DFT results

Formula & Space group & Functional & Result \\
\hline
chalcopyrite AgGaSe2 & I-42d, no. 122 & r2SCAN+rVV10 & unit-cell volume 391.5 Å³; number of formula units Z 4 \\
intermetallic SrAu2 & Fd-3m, no. 227 & PBEsol & unit cell volume 531.3 Å³; number of atoms in the cell 24 \\
La8Se11S & Pm & MACE-MPA-0+D3(BJ) (machine-learned potential) & unit cell volume 541.7 Å³; number of atoms in the cell 20; volume per atom 27.08 Å³ \\
intermetallic Zr5HgPb3 & P63/mcm, no. 193 & r2SCAN & cell volume (Z = 2) 410.8 Å³ \\
Zr2CuAs4 (zirconium copper arsenide) & P-4m2, no. 115 & r2SCAN & cell volume 129.7 Å³; number of atoms in the cell 7 \\
Ga2AlP3 (gallium aluminum phosphide) & Cmc21, no. 36 & PET-OMAD-S+D3(BJ) (machine-learned potential) & volume of the unit cell (Z = 4) 472.5 Å³ \\
intermetallic CoAgCuAl5 & P3m1, no. 156 & OFR2 & cell volume V 117.5 Å³; number of atoms in the cell 8 \\
delafossite CuGaO2 & R-3m, no. 166 & PET-OMat-S (machine-learned potential) & volume of the conventional unit cell (hexagonal axes) 136.6 Å³; number of formula units Z 3 \\
Ba2ZrTiN4 (barium zirconium titanium nitride) & I-4, no. 82 & PBEsol & unit cell volume 283.0 Å³; number of formula units Z 2 \\
Mo2Ge (molybdenum germanide) & P-3m1, no. 164 & SevenNet-l3i5 (machine-learned potential) & conventional cell volume (3 atoms) 46.54 Å³ \\
intermetallic Cu3Ta13 & Amm2, no. 38 & PET-MAD-S 1.6 (machine-learned potential) & volume of the conventional unit cell (Z = 2) 541.7 Å³ \\
Hf1 S2 Se4 Sn2 & C2/m, no. 12 & PET-OMat-S+D3(BJ) (machine-learned potential) & cell volume 442.2 Å³; number of atoms in the cell 18; volume per atom 24.57 Å³ \\
Cd5 Hg1 S1 Se5 & P3m1, no. 156 & PBEsol & unit-cell volume (12 atoms) 333.5 Å³ \\
intermetallic V2Rh3Pd & Cmmm, no. 65 & r2SCAN & unit-cell volume 164.3 Å³; number of formula units Z 2; volume per atom 13.69 Å³ \\
PdNiPtSi2 (palladium nickel platinum silicide) & Pmc21, no. 26 & mBEEF & conventional cell volume 129.3 Å³; number of atoms in the cell 10 \\
NbMoSi4 (niobium molybdenum silicide) & F222, no. 22 & PBEsol & unit cell volume 332.9 Å³; number of atoms in the cell 24 \\
intermetallic Hf3TiPd12 & P-3m1, no. 164 & r2SCAN & volume of the conventional unit cell 248.5 Å³; number of atoms in the cell 16 \\
Ba1 Mg1 O6 Sr1 W1 & P4/nmm, no. 129 & HSE06 & conventional cell volume (20 atoms) 256.4 Å³ \\
BeCd2S3 & P-3m1 & N12-SX & unit cell volume 103.7 Å³; number of formula units Z 1; volume per atom 17.29 Å³ \\
Cd3 S1 Se3 Zn1 & Cm, no. 8 & PBEsol & cell volume 412.7 Å³; number of atoms in the cell 16; volume per atom 25.79 Å³ \\
Ta3CoB4 (tantalum cobalt boride) & Amm2, no. 38 & r2SCAN & volume of the unit cell (32 atoms) 329.6 Å³ \\
Sc3InN4 (scandium indium nitride) & R-3m, no. 166 & PBE & cell volume (hexagonal axes) 284.4 Å³; number of formula units Z 3 \\
Sc2VC2 (scandium vanadium carbide) & C2/c, no. 15 & PBEsol & unit cell volume (20 atoms) 264.6 Å³; volume per atom 13.23 Å³ \\
Li2GdAlS4 (lithium gadolinium aluminum sulfide) & I-42m, no. 121 & r2SCAN & volume of the conventional unit cell (16 atoms) 301.9 Å³ \\
InAl2NAs2 & Immm & LDA & unit cell volume (Z = 2) 185.5 Å³ \\
1T-PtSe2 & P-3m1 & LDA & unit cell volume 57.54 Å³; number of atoms in the cell 3 \\
Ag2 I6 Te1 & R-3, no. 148 & PBEsol+D3 & unit cell volume (hexagonal axes) 886.6 Å³; number of formula units Z 3 \\
Mn2AlTe4 (manganese aluminum telluride) & Pnma, no. 62 & r2SCAN & volume of the unit cell 800.2 Å³; number of formula units Z 4 \\
C2 N2 Nb3 Ta1 & P3m1, no. 156 & MACE-MPA-0 (machine-learned potential) & unit cell volume (8 atoms) 90.45 Å³ \\
MgThSe3 (magnesium thorium selenide) & Cmcm, no. 63 & r2SCAN & volume of the unit cell (20 atoms) 490.4 Å³ \\
hexagonal FeSe & - & r2SCAN+rVV10 & unit cell volume 69.68 Å³; number of atoms in the cell 4 \\
Mo1 O2 S6 W3 & Cm, no. 8 & PET-MAD-S 1.6+D3(BJ) (machine-learned potential) & cell volume V 399.5 Å³; number of formula units Z 2 \\